Simulation summary

When Al2Br6DyP (Cm, No. 8) is calculated with r²SCAN+rVV10, the unit-cell volume is 4490 Å³ and the number of atoms in the cell is 160.